Simulation summary

r2SCAN gives Ti3Ir2In3 [P-62m] a total spin moment of 0.00 μB/formula unit. r2SCAN gives Mn2FeSnN [P4/mmm] a magnetic moment of 2.7 μB/formula unit. r2SCAN gives HfNi12Zn3 [P4/mmm] (remark: the magnetic order is undecided) a total magnetic moment of 4.44 μB/formula unit. r2SCAN predicts that Mn6CoOs2 [C2/m] (remark: the magnetic order is undecided) has a total spin moment of 0.00 μB per formula unit. PBEsol gives CaTh31 [Pm-3m] a total spin moment per formula unit of 0.00 μB. r2SCAN predicts that Li5NiSb2 [Pmmn] has a magnetic moment of 0.00 μB/formula unit. r²SCAN+U predicts that Mg3Fe9O16 [P2] has a net magnetic moment of 4.00 μB per formula unit. optB86b-vdW gives SrMgH4 [Cmc2_1] a net magnetic moment of 0.00 μB per formula unit. r2SCAN predicts that Ta4Pd [P4/nmm] has a total spin moment per formula unit of 0.00 μB. r²SCANh gives Ba3NiO4 [R-3] (remark: the magnetic order is undecided) a magnetic moment per formula unit of 0.00 μB. r²SCAN+rVV10 gives Sr2GaGeP [Cmc21] a total spin moment of 0.00 μB/formula unit. PBE+U gives La3YV4O16 [C222] a magnetic moment of 0.00 μB/formula unit. r2SCAN predicts that Lu3Ru3SiAs2 [P-62m] has a magnetic moment of 0.00 μB per formula unit. r²SCAN+rVV10 gives K2HfMo3Se6S2 [P-6m2] a magnetic moment per formula unit of 0.00 μB. r2SCAN predicts that LiMgAlH6 [P321] has a magnetic moment per formula unit of 0.00 μB. r2SCAN gives antiperovskite Ca3BiN [Pm-3m] a total magnetic moment of 0.00 μB per formula unit.